Ga₄Sn (space group C2/m, monoclinic) | r2SCAN | V/N: 21.2 Å3/atom
La₂YPt₄Ga₃ (space group P4̄m2, tetragonal) | r2SCAN | calculated Eg: 0.00 eV